According to PBEsol+DMFT, YRhCoP2 (I-4m2) (remark: not the ground state) has a γ_el of 15.570 mJ/(mol K²).
At the DFT (r2SCAN) level, Y3TeO7 (Cmcm) shows an E above hull of 125 meV per atom, an E_coh per atom of 6.11 eV/atom, a total density of states (TDOS) at E_F of 0.15 per eV per atom, a γ_band of 3.8 mJ/(mol K²), a crystallographic density D_x of 5.63 g cm⁻³ and a ΔH_f (incl. SOC) of -2.967 eV/atom.
According to DFT (r2SCAN), orthorhombic Zr2Fe2Zn (Immm, no. 71) has an E above hull of 180 meV per atom, an E_coh per atom of 4.50 eV/atom, a total density of states (TDOS) at E_F of 0.80 per eV per atom, a γ_band of 9.45 mJ/(mol K²) and a crystallographic density D_x of 7.22 g cm⁻³.
At the DFT (r2SCAN) level, monoclinic Er(SeO3)F (P21/c, no. 14) shows a heat capacity at constant volume (50 K) of 23.4 J/(mol K), a heat capacity at constant volume (100 K) of 56.4 J/(mol K), a heat capacity at constant volume (200 K) of 97.2 J/(mol K), a heat capacity at constant volume (298 K) of 117.6 J/(mol K), a heat capacity at constant volume (600 K) of 139.2 J/(mol K) and a heat capacity at constant volume (1000 K) of 145.8 J/(mol K).
According to PBEsol+DMFT, a slab model of the (110) surface of VRu (film thickness ~8 Å) has a γ_el of 6.460 mJ/(mol K²).
At the r2SCAN+U level, trirutile CrTa2O6 (P42/mnm, no. 136) shows an E above hull of 27 meV per atom, a total density of states (TDOS) at E_F of 0.21 per eV per atom, a γ_band of 4.50 mJ/(mol K²), a crystallographic density D_x of 8.30 g cm⁻³ and a ΔH_f (incl. SOC) of -2.905 eV/atom.
According to DFT (r2SCAN), monoclinic Pd2Au5Zn5 (C2/m, no. 12) has an E above hull of 43 meV per atom, an E_coh per atom of 3.01 eV/atom, a total density of states (TDOS) at E_F of 0.29 per eV per atom, a γ_band of 8.4 mJ/(mol K²), a crystallographic density D_x of 13.48 g cm⁻³ and a ΔH_f (incl. SOC) of -0.291 eV/atom.
According to DFT (r2SCAN), orthorhombic Sc2ZrCu4Ge4 (Immm, no. 71) has an E above hull of 0.0 meV per atom, an E_coh per atom of 4.67 eV/atom, a total density of states (TDOS) at E_F of 0.27 per eV per atom, a γ_band of 6.9 mJ/(mol K²) and a crystallographic density D_x of 6.99 g cm⁻³.
At the PBEsol+DMFT level, orthorhombic La2NiAs (Pnma, no. 62) shows a γ_el of 7.068 mJ/(mol K²).
According to PBEsol+DMFT, monoclinic Ni3Sn4 (C2/m, no. 12) has a γ_el of 7.014 mJ/(mol K²).
At the r2SCAN+rVV10 level, Y6MnAs2 (P-62m) shows an E above hull of 53 meV per atom, an E_coh per atom of 4.74 eV/atom, a total density of states (TDOS) at E_F of 0.31 per eV per atom, a γ_band of 6.57 mJ/(mol K²) and a crystallographic density D_x of 5.34 g cm⁻³.
At the r2SCAN+rVV10 level, amorphous Y70Al11Zr10Hf9 oxynitride with 12% N (remark: a learned potential made the glass) shows a vibrational entropy at 300 K of 2.48 k_B per atom and a ZPE of 63.7 meV per atom.
At the DFT (r2SCAN) level, monoclinic ScP5 (P21/m, no. 11) shows a S_vib(50 K) of 6.0 J/(mol K), a S_vib(100 K) of 30.6 J/(mol K), a S_vib(200 K) of 86.4 J/(mol K), a S_vib(298 K) of 132.6 J/(mol K), a S_vib(600 K) of 227.4 J/(mol K) and a S_vib(1000 K) of 301.8 J/(mol K).
At the DFT (r2SCAN) level, Hf4GaAl (P4/mcc) shows an E above hull of 19 meV per atom, an E_coh per atom of 5.70 eV/atom, a total density of states (TDOS) at E_F of 0.87 per eV per atom, a γ_band of 12.24 mJ/(mol K²), a crystallographic density D_x of 11.28 g cm⁻³ and a ΔH_f (incl. SOC) of -0.389 eV/atom.
According to DFT (r2SCAN), cubic Ac2Zr2O7 (Fd-3m, no. 227) has a S_vib(50 K) of 24 J/(mol K), a S_vib(100 K) of 74 J/(mol K), a S_vib(200 K) of 175 J/(mol K), a S_vib(298 K) of 257 J/(mol K), a S_vib(600 K) of 428 J/(mol K) and a S_vib(1000 K) of 564 J/(mol K).
At the PBEsol+DMFT level, MnFe (Cmmm) shows a γ_el of 14.380 mJ/(mol K²).